According to r2SCAN+U+rVV10, monoclinic NiW2O7 [P2_1] has a V/N of 11 A^3/atom.
At the r2SCAN level, orthorhombic Ba3Ag3In2 [Cmcm] shows a plasma frequency ω_p of 2.18 eV, a Fermi-surface rms average of v_F of 2.86 ×10⁵ m/s, an electrical resistivity times electron MFP of 32.3 ×10⁻¹⁶ Ω m², an ω_p,min of 1.99 eV, a max. plasma freq. of 2.36 eV and an electrical resistivity times electron mean free path (ρ·λ) for transport along the best axis of 26.2 ×10⁻¹⁶ Ω m².
At the r2SCAN level, monoclinic ZrTi2Nb6 [C2/m] shows a softest optical mode frequency at q = 0 (negative if unstable) of 89.05 cm⁻¹.
At the HSE06 + SOC level, n-type carriers in hexagonal tungsten sulfide selenide (WSeS) [P-6m2] shows a thermoelectric power at 600 K and a carrier density of 1e+18 cm⁻³ of -558 uV/K, a thermoelectric power at 600 K and a carrier density of 1e+19 cm⁻³ of -360 uV/K, a thermoelectric power at 600 K and a carrier density of 1e+20 cm⁻³ of -166 uV/K and a thermoelectric power at 600 K and a carrier density of 1e+21 cm⁻³ of -65 uV/K.
According to r2SCAN, Mg2CoNiGe2 [Ibam] has a Ge 4p orbital occupancy per atom of 3.7 and a germanium 4p band centre (filled states only, Fermi level at zero) of -3.45 eV.
According to r2SCAN+rVV10 shifted to the HSE06 gap, monoclinic CsHgIBr2 [P2_1/m] has a static refractive index n(0) of 2.00, a high-frequency dielectric constant of 4.01, an optical constant n at 589 nm of 2.10, a zero-frequency electronic birefringence Δn(0) of 0.332, a birefringence Δn at 589 nm of 0.412 and a reciprocal dispersive power of 13.
According to r2SCAN, monoclinic In8Pb2Bi [C2/m] has a formation energy per atom of 0.0 eV atom⁻¹.
Experimentally, SnO2 (P42/mnm) has a band gap of 3.6 eV (bulk). According to r2SCAN0, rutile tin(IV) oxide has a computed direct band gap of 4.376 eV.